Simulation summary

rev-vdW-DF2 run on La4TeSe3At4 (space group Cm) finished: ΔHf = -1.72 eV per atom
revTPSS run on Ti2VRh9 (space group P-3m1) (remark: doubtful: it includes the strain energy of another functional's geometry) finished: ΔHf = -0.57 eV per atom
revTPSS run on CuAu-I-type MnPt finished: ΔHf = -0.51 eV per atom
HSEsol run on Cd16Zn7SnSe16S8 (space group P1), spin-restricted finished: ΔHf = -0.75 eV per atom
DFT-LDA run on A15 Mo3Ge (remark: doubtful: it includes the strain energy of another functional's geometry) finished: ΔHf = -0.20 eV per atom; vs expt.: formation enthalpy = -21 kJ/mol
GGA-PBEsol run on 1:2 ordered perovskite Ba3MgTa2O9 finished: ΔHf = -3.11 eV per atom
HSE run on Ag7Cu3 (space group P4/mmm) (remark: doubtful: it includes the strain energy of another functional's geometry) finished: ΔHf = 0.03 eV per atom
DFT-LDA run on monoclinic NaSbS2 (space group C2/c) finished: ΔHf = -0.72 eV per atom
DFT-LDA run on InTaF6 (space group R-3) finished: ΔHf = -3.00 eV per atom
r²SCAN run on LiCr2N3 (space group Cmcm) finished: ΔHf = -0.65 eV per atom
AM05 run on tetragonal SrCuO2 (remark: doubtful: it includes the strain energy of another functional's geometry) finished: ΔHf = -1.79 eV per atom
r²SCAN run on PmUSn3 (space group P-4m2) finished: ΔHf = -0.54 eV per atom